DFT results

With DFT-r2SCAN, we obtain for SrAu2Ga5 (C2/m, no. 12) a calculated energy band gap of 0.00 eV.
Calculations on K2SeI4 (I4/mmm, no. 139) with DD-r²SCANH yield a calculated energy band gap of 3.11 eV.